Calculated properties

| compound | symmetry | functional | remark | E_form [eV atom⁻¹] |
|---|---|---|---|---|
| SrAuSi | P63/mmc | HSE | doubtful: it includes the strain energy of another functional's geometry | -0.6 |
| La6Ir3O | #36 | r²SCAN | - | -1.2 |